DFT-r2SCAN run on tetragonal NaBiCu₂O₄ (P4/nmm) finished: cell volume (16 atoms) = 200.2 Å³, volume per atom = 12.51 Å³
DFT-HSE06 run on rhombohedral RbErTe₂ (R3̄m) finished: conventional cell volume (hexagonal axes) = 446.2 Å³, number of formula units Z = 3
DFT-r2SCAN run on orthorhombic W₃₂Mo₂N₃₅ (Cmmm) finished: cell volume V (Z = 2) = 1587 Å³
DFT-HSE06 run on WAlO4 (Cmmm) finished: unit cell volume (Z = 2) = 118.1 Å³
PBE+U run on trigonal K₂Fe₂Si₂O₇ (P3̄1m) finished: conventional cell volume (Z = 1) = 156.9 Å³
DFT-PBEsol run on rhombohedral HfZrTiN₂ (R3m) finished: unit cell volume (hexagonal axes, 15 atoms) = 194.3 Å³
DFT-r2SCAN run on cubic LaOH (F4̄3m) finished: unit cell volume = 181.9 Å³, number of formula units Z = 4
r²SCAN0 run on triclinic PbSc₇In₇SnF₄₈ (P1) finished: conventional cell volume (64 atoms) = 1012 Å³
DFT-PBE run on monoclinic MgPt₈Ag (C2/m) finished: conventional cell volume (40 atoms) = 629.6 Å³, volume per atom = 15.74 Å³
DFT-HSE06 run on SrFeAl2 (Cmcm) (remark: not the ground state; doubtful) finished: volume of the unit cell = 366.3 Å³, number of atoms in the cell = 16
M06-SX run on B2 CoAl (Pm3̄m) finished: cell volume = 22.02 Å³, number of formula units Z = 1
SevenNet-0 (machine-learned potential) run on orthorhombic ZnNi₅ (Cmmm) finished: unit cell volume (Z = 2) = 134.1 Å³, volume per atom = 11.17 Å³
DFT-HSE06 run on monoclinic In₃GaV₄O₁₆ (C2) finished: unit cell volume = 510.1 Å³, number of formula units Z = 2
DFT-r2SCAN run on orthorhombic MgZn₂As₂ (Ibca) finished: volume of the conventional unit cell (Z = 16) = 1700 Å³
DFT-r2SCAN run on CaInZnSi2 (I-4m2) finished: unit cell volume = 209.2 Å³, number of atoms in the cell = 10, volume per atom = 20.92 Å³
r²SCAN+rVV10 run on monoclinic HgSn₉Se₁₈ (C2/m) finished: conventional cell volume (112 atoms) = 3017 Å³